Computed values

Compound & Symmetry & System & Theory & Minimum of the magnetic-ion character at the VBM and at the CBM (DMFT, 0 if gapless or if the gap is set by a wide band) [%] \\
\hline
CrH2 & #139 & j: 0.35, double counting: fixed, bands: pbesol, kelvin: 600 & PBEsol+DMFT at 600 K with J = 0.35 eV and a fixed double counting & 0.00 \\